First-principles data

Pm-3n V3Si(110) on I-4 BAsO4(100) was studied in r²SCAN+rVV10, where its shortest interatomic distance across the interface equals 1.83 Å and its interface dipole Δ equals -2.50 eV.

SnMg₅Ca₆ (space group No. 65) was studied in r2SCAN, where its N(EF) equals 0.61 per eV per atom.